1. α-silver antimony disulfide (#15): PET-OMAD-S (machine-learned potential) cell volume 708.1 Å³, number of atoms in the cell 32
2. tetragonal AgCu2Pd (#123): r2SCAN unit cell volume 55.08 Å³, number of atoms in the cell 4, volume per atom 13.77 Å³
3. CdNi5 (Cmmm): SevenNet-0 (machine-learned potential) cell volume V 147.1 Å³, number of formula units Z 2
4. LaSc4Se6 (Cmcm): r2SCAN cell volume V 999.7 Å³, number of atoms in the cell 44
5. cubic GaY3N (#221): r2SCAN volume of the unit cell (5 atoms) 106.3 Å³
6. orthorhombic iodine(III) fluoride (#36): rev-vdW-DF2 (remark: doubtful) unit cell volume 285.1 Å³, number of atoms in the cell 16, volume per atom 17.82 Å³
7. tetragonal AlAgYLa (#99): r2SCAN conventional cell volume (4 atoms) 102.5 Å³, volume per atom 25.61 Å³
8. hexagonal CuY3SiS7 (#173): r2SCAN unit-cell volume (24 atoms) 482.6 Å³, volume per atom 20.11 Å³
9. tetragonal Al2BeHg3Cu2Te8 (#81): r2SCAN+rVV10 cell volume V 464.3 Å³, number of formula units Z 1
10. tetragonal Cu2Gd2As3O (#129): r2SCAN+rVV10 conventional cell volume 280.8 Å³, number of atoms in the cell 16
11. TaNbN2 (Imm2): MACE-MPA-0 (machine-learned potential) unit-cell volume (8 atoms) 87.33 Å³
12. GaAlAs2 (P-4m2): AM05 cell volume (8 atoms) 185.3 Å³
13. orthorhombic Zn3Rh5Ba4 (#38): r2SCAN cell volume (Z = 2) 511.2 Å³, volume per atom 21.30 Å³
14. C15 Ni2Hf: RPBE unit-cell volume (24 atoms) 342.3 Å³, volume per atom 14.26 Å³
15. rhombohedral InHgAsSe (#160): r2SCAN unit cell volume (hexagonal axes) 348.8 Å³, number of atoms in the cell 12, volume per atom 29.07 Å³
16. tetragonal Ru3MnTa2 (#123): MACE-MPA-0 (machine-learned potential) conventional cell volume (6 atoms) 91.81 Å³
17. BaNiSn3 (I4mm): r2SCAN unit cell volume 256.3 Å³, number of atoms in the cell 10
18. rhombohedral Zn14Co3Ca2 (#166): r2SCAN unit cell volume (hexagonal axes, 57 atoms) 860.1 Å³
19. monoclinic AlCuAg (#12): PBEsol volume of the conventional unit cell (12 atoms) 173.6 Å³, volume per atom 14.46 Å³
20. KYHf2S6 (Amm2): WC unit-cell volume (20 atoms) 482.3 Å³
21. tetragonal Al2BaSe4 (#97): r2SCAN+rVV10 unit cell volume (Z = 2) 398.9 Å³
22. Cs2KRbAg2Sb2 (Pm): HSE06 conventional cell volume 322.3 Å³, number of atoms in the cell 8
23. orthorhombic PdSr (#63): MACE-MPA-0 (machine-learned potential) volume of the unit cell 225.4 Å³, number of atoms in the cell 8
24. orthorhombic In4Au (#68): r2SCAN (remark: doubtful) conventional cell volume (Z = 4) 498.7 Å³, volume per atom 24.94 Å³